Computed values

1. SnS2 [I-42d], spin-paired calculation: r2SCAN+rVV10 theoretical energy gap 2.14 eV [measured: SnS2 (berndtite, P-3m1): band gap = 2.1 eV]
2. a-Hf15.5Zr10.7La10.3Al3.2O34.9N25.3: r2SCAN+rVV10 (remark: a learned potential made the glass) density (d) 7.153 g/cm3, elastic modulus 116.786 GPa, average cation coordination 5.766, avg. bond length 2.225 angstrom, energy of formation -2.789 eV per atom
3. AgMg2GaSe4 [I-42m]: PET-OMat-S (machine-learned potential) (remark: without LO-TO splitting) ω_max(Γ) 270 cm⁻¹
4. LaBaN [P4/nmm]: BLYP lowest Γ-point phonon frequency excluding acoustic modes (imaginary reported as negative) 57.50 cm⁻¹
5. PtPdCaSi2 [I-4m2]: r²SCAN bare Drude plasma energy 5.22 eV, first (lowest) plasmon energy 16.25 eV, plasmonic figure of merit −ε′/ε″ at 633 nm 0.71, solar absorptance αs (opaque) 36 %, T_vis of a 10 nm film 45 %, width of the hyperbolic frequency range 0.00 eV
6. GaNiAuPt [P4/mmm], (2,2) superlattice: GGA-PBEsol enthalpy of formation -0.27 eV per atom
7. Ni4Li3SbO8 (114) [I4/mmm]: r²SCAN (remark: may be polar) E_surf 1.47 J/m^2
8. Co2Fe8Si (20-1) [C2/m]: r²SCAN work function Φ 4.75 eV